Simulation summary

AlTi4Si2N8 [R-3m] was studied in r²SCAN, where its width of the photon-energy interval showing hyperbolic behaviour equals 0.81 eV, its CIELAB chroma equals 26, its CIELAB L* equals 62, its a* equals -5, its b* equals 26 and its lowest plasma energy ħω_p over all polarisations equals 0.10 eV.
Within r²SCAN, YWC2 [Pnma] is found to have a width of the photon-energy interval showing hyperbolic behaviour of 0.00 eV, a CIELAB chroma of 3, a CIELAB L* of 74, an a* of 1, a b* of 3 and a lowest plasma energy ħω_p over all polarisations of 2.40 eV.